DFT results

Formula & Space group & Case & Functional & Result & observed \\
\hline
Li$_{3}$In & Fm$\bar{3}$m & - & r²SCAN, quasi-harmonic to first order & r2SCAN-calculated average linear thermal expansivity at T = 300 K 34.1 ppm/K; r2SCAN Grüneisen parameter γ at 300 K 1.22; constant-volume thermal pressure coefficient at 300 K from the r2SCAN functional 2.46 MPa/K & - \\
Zr$_{2}$N$_{2}$S & P$\bar{3}$m1 & - & r²SCAN+rVV10 & ΔH$_{f}$ -2.09 eV/atom & - \\
ZnAu$_{2}$Br$_{4}$ & Ima2 & - & r²SCAN+rVV10 & volumetric mass density 6.45 g/cm³; formation energy ΔE$_{cp}$ relative to the most competing phases 70 meV atom⁻¹; cohesive energy of the solid 2.61 eV/atom & - \\
InGaTe$_{2}$ & - & sheet, two layers, parallel, Te over Te & HSE06@PBE & theoretical lowest direct bandgap 1.718 eV & - \\
NaCuNiF6 & P21 & - & r²SCAN+U & net magnetization 0.00 Bohr magnetons per atom & - \\
hafnium titanate & Pca2$_{1}$ & - & r²SCAN & volumetric mass density 7.42 g/cm³; formation energy ΔE$_{cp}$ relative to the most competing phases 14 meV atom⁻¹; cohesive energy of the solid 7.29 eV/atom & HfTiO4 (Pbcn): density 7.21 g/cm³ \\
YGaN2 & P-4m2 & at 2.5 GPa & LDA & theoretical lowest direct bandgap 1.737 eV & - \\
PuRuB$_{2}$ & Pnma & - & GGA-PBE & average volume per atom 12.4 A^3/atom & - \\